Simulation summary

Crystal; Symmetry; Method; Result
Ag2Y2Ba2S4TeSe; Amm2, no. 38; DFT-PBEsol; "unit-cell volume (24 atoms) 622.9 Å³; volume per atom 25.95 Å³"
Al2PSb; P1, no. 1; DFT (r2SCAN); unit-cell volume (16 atoms) 394.3 Å³
InMg2O4; P1, no. 1; DFT (r2SCAN); unit-cell volume (Z = 11) 873.9 Å³
CeB3C; P4/mbm, no. 127; DFT-PBE; "unit-cell volume (20 atoms) 196.0 Å³; volume per atom 9.800 Å³"
Al3Ni2Pt; P-3m1, no. 164; MACE-MPA-0 (machine-learned potential); unit-cell volume (12 atoms) 155.5 Å³
PtLa2Ge; Amm2, no. 38; rMS-RPBEl; unit-cell volume (8 atoms) 208.7 Å³
InHg2AgSe2S2; Fmm2, no. 42; DFT (r2SCAN); unit-cell volume (Z = 4) 865.1 Å³
ReNbO6; C2, no. 5; r2SCAN+rVV10; unit-cell volume (Z = 4) 574.4 Å³
CdCuLaAs2; P3m1, no. 156; DFT (LDA); "unit-cell volume 108.0 Å³; number of atoms in the cell 5"
Pt5W; P4/mmm, no. 123; DFT-PBEsol; unit-cell volume (Z = 1) 90.46 Å³
SnNi2Pd; P4/mmm, no. 123; DFT (LDA); "unit-cell volume 52.96 Å³; number of formula units Z 1"
PbSrP; P4/nmm, no. 129; MACE-MPA-0 (machine-learned potential); "unit-cell volume 185.4 Å³; number of atoms in the cell 6"